Q: What does r2SCAN give for NaPt₅Ge₂ [Immm]?
A: The Ge quadrupolar coupling magnitude is 48.2 MHz and the max. NQR freq. (Ge) is 7.69 MHz.

Task: estimate the PET-OMAD-S (machine-learned potential) result for WN₂ [P6̄m2] ((101̄0) plane strained biaxially by -2.4%).
Answer: energy relative to the unstrained structure 28.81 meV/atom and half-trace of the in-plane stress tensor (compression negative) -20.97 GPa

Task: estimate the r2SCAN result for TbRe₂SiC [Cmcm].
Answer: EFG V_zz (Re) 15.9 ×10²¹ V/m², η_Q(Re) 0.70, Re quadrupolar coupling magnitude 745 MHz, max. NQR freq. (Re) 207 MHz, EFG V_zz (Si) 1.75 ×10²¹ V/m² and η_Q(Si) 0.40

Q: What does r2SCAN give for Y₂RhB₁₀ [Pbam]?
A: The Y 4d orbital occupancy per atom is 1.7, the centre of gravity of the occupied Y 4d states with respect to the Fermi energy is -4.18 eV, the Rh 4d orbital occupancy per atom is 8.0, the centre of gravity of the occupied Rh 4d states with respect to the Fermi energy is -3.64 eV, the B 2p orbital occupancy per atom is 2.5 and the centre of gravity of the occupied B 2p states with respect to the Fermi energy is -5.24 eV.

Q: What does r2SCAN give for Sr₂CoGa₃ [P6₃/mmc]?
A: The EFG V_zz (Sr) is 4.21 ×10²¹ V/m², the η_Q(Sr) is 0.01, the Sr quadrupolar coupling magnitude is 31.1 MHz, the max. NQR freq. (Sr) is 5.18 MHz, the EFG V_zz (Co) is -3.46 ×10²¹ V/m² and the η_Q(Co) is 0.11.

Q: What does r²SCAN+U+rVV10 give for CuNiF₂ [R3̄m]?
A: The EFG V_zz (Cu) is -2.60 ×10²¹ V/m², the η_Q(Cu) is 0.00, the Cu quadrupolar coupling magnitude is 13.8 MHz, the max. NQR freq. (Cu) is 6.91 MHz, the EFG V_zz (Ni) is 0.29 ×10²¹ V/m² and the η_Q(Ni) is 0.00.

Task: estimate the r2SCAN result for CaZrO₃ [R3c] (at T = 600 K).
Answer: wavenumber below which modes carry 50% of the heat in a polycrystal with 100 nm grains 99 cm^-1 and wavenumber below which modes carry 90% of the heat in a polycrystal with 100 nm grains 279 cm^-1

Q: What does r2SCAN give for Be substituting for Ge in Hf2Ge [I4/mcm] (25% Be)?
A: The a-axis length is 6.568 angstrom, the cell length c is 5.245 angstrom, the average distance from the impurity site to the 10 nearest atoms is 2.739 angstrom and the relative change in volume per atom is -1.788 %.

Q: What does r2SCAN give for MnFe₈Rh₃ (113) [Pmmm]?
A: The work function Φ is 4.66 eV.

Q: What does r²SCAN+rVV10 give for Pt₃Sn(111) on a CaMoO₄(112) substrate (remark: this method failed a lab check: a work of adhesion's change between two substrates)?
A: The work of separation (WoS) is 0.63 J m⁻², the metal–substrate work of adhesion W_a (not exceeding 2σ_metal) is 0.63 J m⁻² and the contact angle is 129 °.

Q: What does r2SCAN give for YScN₂ [P4/mmm]?
A: The stiffness coefficient c11 is 377 GPa, the stiffness coefficient c12 is 83.9 GPa, the stiffness coefficient c13 is 95.2 GPa, the stiffness coefficient c33 is 373 GPa, the stiffness coefficient c44 is 148 GPa and the stiffness coefficient c66 is 133 GPa.

Q: What does r2SCAN give for Eu₂BrClF₂ [P4mm] (at T = 600 K)?
A: The frequency below which phonons contribute 50% of κ_L is 45 cm^-1 and the frequency below which phonons contribute 90% of κ_L is 215 cm^-1.

Task: estimate the r2SCAN result for YAc(CN2)3 [R3].
Answer: calculated E_gap 4.18 eV

Task: estimate the r2SCAN result for Ta₄NbB₆ [Cmmm].
Answer: EFG V_zz (Nb) 4.96 ×10²¹ V/m², η_Q(Nb) 0.92, Nb quadrupolar coupling magnitude 38.4 MHz and max. NQR freq. (Nb) 5.94 MHz

Q: What does PBEsol0 give for In₆AlAs₆Sb [R3m]?
A: The calculated E_gap is 0.62 eV.

Task: estimate the HSE06 result for H vacancy in hydrogenated amorphous silicon, with 10% H (remark: this method missed its lab check in oxides; a learned potential made the glass; only 3 of 6 sites gave a value).
Answer: standard deviation over sites of the vertical charge transition level above the VBM, charge +1 to 0 0.15 eV and standard deviation over sites of the vertical charge transition level above the VBM, charge 0 to +1 0.35 eV

Q: What does r²SCAN+D3(BJ) give for ZrTe₂ [R3̄m]?
A: The near-Fermi-level density of states (DOS, window half-width ≈ 0.2 eV) is 0.214 states/eV per atom and the mean Fermi speed is 4.295 10⁵ m/s.

Task: estimate the r2SCAN result for Mn₂Ni (001) [I4/mmm] (slab: large).
Answer: DFT-r2SCAN adsorption energy of atomic fluorine -1.505 eV

Q: What does r²SCAN+U give for CrP₄O₁₂ [C2/c]?
A: The magnetic moment per atom is 0.12 μB/atom.

Task: estimate the Boltzmann equation in r²SCAN+U result for ZnNiMnF₆ [P4₂nm] (temperature: 300) (remark: without scattering by spins).
Answer: average lattice thermal conductivity at 300 K (r2SCAN+U) 6.70 W/m-K, κ_lat along the lowest-conductivity axis (T = 300 K, BTE, r²SCAN+U) 6.17 W/m-K and lattice thermal conductivity anisotropy κ_max/κ_min at 300 K (r2SCAN+U, BTE) 1.27

Task: estimate the HSE06 result for K₄P₄O₈N₄H₄·4H₂O [P2₁/c].
Answer: calculated smallest direct band-gap energy E_g,dir 6.05 eV and calculated band-gap energy (incl. SOC) 6.00 eV

Task: estimate the r2SCAN result for SrMg₃Al₈ [P3m1].
Answer: ΔE_f -0.06 eV per atom

Q: What does PBEsol give for Fe3N2 [I4/mmm] (spins ferromagnetic)?
A: The V/N is 8.8 Å³/atom.

Task: estimate the PBEsol result for ScAgCuIn [F4̄3m] ((001) plane strained biaxially by +2%, remaining dimensions unchanged).
Answer: lowest Γ-point phonon frequency excluding acoustic modes (imaginary reported as negative) 92.90 cm^-1